{"compound": "InZrTe2", "space_group": "P-3m1", "method": "r²SCAN+rVV10", "unit cell volume (4 atoms) [Å³]": 118.2}